Li2NiO3 [C2/m]; r2SCAN+U + SOC; thermoelectric power of the undoped crystal along its lowest-resistivity direction at 900 K: -405 μV K⁻¹; thermoelectric power of the undoped crystal along its second-best conducting axis at 900 K: -367 μV K⁻¹; S (undoped, third-best conducting axis, 900 K): -299 μV K⁻¹